First-principles data

1. tetragonal CoNiRu (space group I4mm): GGA-PBE unit cell volume 71.20 Å³, number of formula units Z 2
2. orthorhombic As2SnZn (space group Ama2): r²SCAN volume of the conventional unit cell (32 atoms) 810.2 Å³, volume per atom 25.32 Å³
3. monoclinic CO5SbTi (space group P21/m): r2SCAN+U+rVV10 cell volume 207.2 Å³, number of formula units Z 2
4. triclinic Co2O5Sb2 (space group P-1): r2SCAN+U+rVV10 unit-cell volume 277.0 Å³, number of formula units Z 2
5. trigonal F6Na2Ni (space group P321): HSE conventional cell volume (Z = 3) 362.9 Å³
6. D023 MgAg3 (space group I4/mmm): PET-MAD-S 1.6 (machine-learned potential) cell volume 281.4 Å³, number of atoms in the cell 16
7. CoC4N3 (space group C2/m): r2SCAN+rVV10 unit cell volume 399.7 Å³, number of formula units Z 4, volume per atom 12.49 Å³
8. rhombohedral Al2BiO6Ru (space group R3): GGA-PBEsol unit cell volume (hexagonal axes, 30 atoms) 313.3 Å³
9. trigonal SSe5Ti3 (space group P3m1): rVV10 cell volume 197.8 Å³, number of formula units Z 1, volume per atom 21.97 Å³
10. orthorhombic Al4CuNiRuW (space group Fmm2): PET-OMat-S (machine-learned potential) cell volume (64 atoms) 877.9 Å³
11. monoclinic Cu3Si2Sr2 (space group C2/m): r²SCAN unit cell volume (Z = 2) 273.4 Å³
12. orthorhombic Ge2NiPd (space group Pmn21): r²SCAN conventional cell volume 118.4 Å³, number of formula units Z 2